DFT results

crystal & symmetry & system & functional & remark & electronic specific-heat coefficient γ [mJ/(mol K²)] \\
\hline
Fe$_{2}$CoMn$_{3}$ & #10 & - & PBEsol+DMFT & not the ground state & 38.928 \\
Mg4CoPt3Sb4 & P-43m & - & PBEsol+DMFT & - & 12.42 \\
AlTi & #67 & - & PBEsol+DMFT & - & 5.362 \\
Rh$_{4}$Co & #12 & (001)-oriented surface, 11.2 Å film & PBEsol+DMFT & - & 36.965 \\
AlCoMoNi & #47 & - & PBEsol+DMFT & - & 23.208 \\
SrNiCu$_{2}$ & #166 & - & PBEsol+DMFT & - & 5.812 \\
Ba$_{2}$Co$_{3}$IrAs$_{4}$ & #21 & - & PBEsol+DMFT & - & 32.13 \\
Sc$_{2}$Co$_{3}$In & #194 & - & PBEsol+DMFT & - & 41.292 \\